Simulation summary

When the (111) surface of Ba2MgMoO6 (Fm-3m) (ending in half a plane of Mg over BaO3) is calculated with r²SCAN, the occupied surface-state level above the bulk VBM is 0.12 eV and the tensile surface stress τ averaged over in-plane directions is -0.9 N/m.
We ran r2SCAN+rVV10 on Ag2SnTeS2(100) surface (Cmc21) (terminated by Ag over S, from the bulk band edges) and found that its surface electron affinity χ is 4.80 eV.
We ran PBEsol on MoAg3 (Pmmm) (remark: doubtful) and found that its average band velocity magnitude at E_F is 3.488 10⁵ m/s.
When bcc Fe (Im-3m) is calculated with r2SCAN + spin-orbit coupling, the iron orbital moment m_orb for S ∥ a is 0.037 μB.
When VCrPt6 (P-6m2) is calculated with r²SCAN (remark: doubtful: two programs disagree under PBEsol), the average DOS within approximately ±0.2 eV of the Fermi level is 1.157 states/eV per atom, the spin polarization near the Fermi level is 50.16 % and the largest atomic spin magnetic moment is 3.222 μB.
When NiCuAl (Imma) (pressure: 6 GPa) is calculated with PBEsol, the average volume per atom is 11.8 Å3/atom.
When SrTiO3(100) on a CuAlTe2(001) substrate is calculated with r2SCAN+rVV10, the interface separation energy is 0.304 J/m^2, the shortest nearest-neighbour distance across the interface is 2.88 Å and the dipole potential step across the interface is -1.26 eV.
When a-GeTeSeS (atomic ratio Ge:Te:Se:S = 14:16:23:47) is calculated with r2SCAN+rVV10 (remark: a learned potential made the glass; this method failed its lab check; its conductivities tend to be low), the 600 K thermal conductivity by the Allen-Feldman (AF) method is 0.138 W/m·K.
We ran r2SCAN+rVV10 on ZrNi2Be3 (P6/mmm) and found that its volumetric mass density is 5.86 g/cm^3, its energy relative to competing phases is -31 meV per atom, its atomization energy per atom is 5.02 eV per atom and its density of states at the Fermi level is 0.55 per eV per atom.
When Cu3Sn2O5 (P1) is calculated with HSE06+D3, the calculated minimum direct band gap is 2.31 eV and the volumetric mass density is 6.38 g/cm^3.
We ran HSE06 on CsKPdICl3 (Pm) and found that its average distance between each Cl atom and its closest neighbour is 2.330 Å and its average distance between each I atom and its closest neighbour is 2.589 Å.
We ran r²SCAN on GdCdGa (P-62m) and found that its average Gd Bader charge is 1.42 e, its average Cd Bader charge is -0.37 e and its average Ga Bader charge is -1.05 e.